Calculated properties

* CaGe4O9 (C2): DFT (PBEsol) unit cell volume 338.8 Å³, number of atoms in the cell 28
* ScHgZnAl (F-43m): PET-OMAD-S (machine-learned potential) cell volume V 284.6 Å³, number of atoms in the cell 16
* LiSrLaSe3 (Imm2): r2SCAN+rVV10 unit cell volume 334.7 Å³, number of atoms in the cell 12
* MnTiF6 (Fm-3m): DFT (PBEsol) volume of the conventional unit cell 493.4 Å³, number of atoms in the cell 32
* NbIr (Pnma): DFT (r2SCAN) unit cell volume 257.4 Å³, number of formula units Z 8
* BaPdSb2 (Cmcm): hybrid DFT (HSE06) unit cell volume (Z = 4) 449.2 Å³
* La3Al4Ge2 (P-62m): AM05 unit-cell volume 201.1 Å³, number of atoms in the cell 9
* chalcopyrite AgAlS2 (I-42d): DFT (r2SCAN) volume of the conventional unit cell (16 atoms) 338.6 Å³
* Cs2RbI3 (Immm): hybrid DFT (HSE06) volume of the conventional unit cell 685.2 Å³, number of formula units Z 2, volume per atom 57.10 Å³
* Rb2KNi2F7 (I4/mmm): r2SCAN+U volume of the conventional unit cell 357.6 Å³, number of atoms in the cell 24
* Mg3Y3PtAgAl (P-6): MACE-MPA-0 (machine-learned potential) unit cell volume (Z = 1) 208.3 Å³
* Zr2FeRh (P4/mmm): GAM cell volume V (4 atoms) 70.36 Å³, volume per atom 17.59 Å³
* Eu2RhSi (Amm2): DFT (PBE) unit cell volume 198.4 Å³, number of formula units Z 2
* Ni2SiO4 (Pnma): DFT (r2SCAN) unit cell volume 281.4 Å³, number of atoms in the cell 28
* CsK2Au3C6 (C2/m): hybrid DFT (HSE06) unit cell volume 640.2 Å³, number of formula units Z 2, volume per atom 26.68 Å³
* calcite-type InBO3 (R-3c): WC unit cell volume (hexagonal axes) 313.9 Å³, number of atoms in the cell 30